Simulation summary

According to PBEsol, TcRuAl2 (Fm-3m) has a unit cell volume of 216.0 Å³ and a number of atoms in the cell of 16. According to optB88-vdW, dihafnium selenide (Hf2Se) (#194) has a cell volume V (6 atoms) of 127.0 Å³ and a volume per atom of 21.16 Å³. At the PBEsol level, KHgSb (P63mc) shows a conventional cell volume (Z = 2) of 232.4 Å³ and a volume per atom of 38.73 Å³. According to LDA, ReSSe (#160) has a conventional cell volume (hexagonal axes, Z = 3) of 161.3 Å³. At the HSE06 level, Y2Zr2Ag (I4/mmm) shows a unit cell volume of 253.0 Å³ and a number of atoms in the cell of 10. At the PBEsol level, Cd4S2Te3Zn (#160) shows a unit cell volume (hexagonal axes) of 871.4 Å³, a number of formula units Z of 3 and a volume per atom of 29.05 Å³. According to r²SCAN, CaMg4Y3 (#123) has a volume of the conventional unit cell of 228.2 Å³, a number of formula units Z of 1 and a volume per atom of 28.52 Å³. According to r²SCAN, Heusler Ru2MnGa (Fm-3m) has a cell volume (16 atoms) of 211.5 Å³. According to r2SCANh, LaLu3O6 (#148) has a cell volume (hexagonal axes, 60 atoms) of 864.6 Å³. At the rev-vdW-DF2 level, Ba2HfO4 (#139) shows a unit-cell volume of 233.5 Å³ and a number of atoms in the cell of 14. According to r²SCAN, KSr4Al3(BO3)6 (R-3) has a volume of the unit cell (hexagonal axes, 96 atoms) of 1066 Å³ and a volume per atom of 11.10 Å³. According to PBEsol, Ag4Ru (#2) (remark: not the ground state) has a cell volume (5 atoms) of 80.18 Å³. According to r²SCAN, Ga2Se2Te (I41md) has a unit cell volume of 582.5 Å³ and a number of formula units Z of 4. According to SevenNet-0 (machine-learned potential), BaCaHf2O6 (P4/mmm) has a volume of the conventional unit cell (10 atoms) of 143.2 Å³. At the r2SCAN+U+rVV10 level, Mg2NiO6W (#146) shows a volume of the unit cell (hexagonal axes, Z = 3) of 310.2 Å³. According to PET-MAD-S 1.6 (machine-learned potential), ordered Hf0.5Zr0.5O2 (#88) has a volume of the conventional unit cell of 269.0 Å³ and a number of atoms in the cell of 24. According to r²SCAN, CaPtZn (#62) has a unit cell volume (Z = 4) of 235.7 Å³ and a volume per atom of 19.64 Å³. At the r2SCAN+D3(BJ) level, AsAuMg2 (#225) shows a unit cell volume of 290.9 Å³ and a number of atoms in the cell of 16. According to SevenNet-l3i5 (machine-learned potential), Al2Co4InMn (#47) has a cell volume of 102.1 Å³, a number of atoms in the cell of 8 and a volume per atom of 12.77 Å³. At the HSE06+D3 level, PdSe2O5 (C2/c) shows a conventional cell volume of 458.2 Å³ and a number of atoms in the cell of 32. At the PBE+D3(BJ) level, barium zinc fluoride (BaZnF4) (#166) shows a unit cell volume (hexagonal axes) of 277.5 Å³ and a number of atoms in the cell of 18. At the r²SCAN level, Al3H2KO12Si3 (#9) shows a cell volume V of 937.4 Å³, a number of atoms in the cell of 84 and a volume per atom of 11.16 Å³. According to PET-OMat-S (machine-learned potential), CoCu2Ni2 (#166) has a unit-cell volume (hexagonal axes, Z = 3) of 167.3 Å³. According to r2SCAN+rVV10, Ba3S7Sn2 (#14) has a unit cell volume (48 atoms) of 1381 Å³ and a volume per atom of 28.77 Å³. At the r2SCAN+rVV10 level, Hf2K2MnSe6 (#12) shows a cell volume of 597.3 Å³, a number of formula units Z of 2 and a volume per atom of 27.15 Å³. At the r2SCAN+D3(BJ) level, Nb2S4Se2W (#156) shows a volume of the unit cell (Z = 1) of 182.8 Å³. According to PBEsol, Sr3Co2RhIr3Ge6 (F222) has a cell volume V of 1090 Å³ and a number of atoms in the cell of 60. According to rev-vdW-DF2, Mo2S3Se (#11) has a volume of the conventional unit cell of 222.7 Å³ and a number of formula units Z of 2. At the HSE06 level, F6GaRu (#148) shows a conventional cell volume (hexagonal axes) of 299.4 Å³ and a number of formula units Z of 3. At the r2SCAN+rVV10 level, BCaFe (#129) shows a unit-cell volume of 105.1 Å³ and a number of formula units Z of 2. At the LDA level, zinc tin nitride (ZnSnN2) (#187) shows a unit cell volume of 50.08 Å³, a number of formula units Z of 1 and a volume per atom of 12.52 Å³. At the LDA level, TiGe2O6 (P-31m) shows a unit-cell volume (9 atoms) of 85.57 Å³.